monoclinic DyCe$_2$Rb$_2$S$_6$ (C2/m) by r2SCAN+rVV10 (remark: 4f levels left out) -> net moment μ$_{net}$ not counting the dysprosium 4f electrons 1 μB per formula unit, magnetization μ$_{0M}$ (Dy-4f moments not included) 0.035 T, degree of spin polarisation at the Fermi energy in per cent (dysprosium 4f moments omitted) 100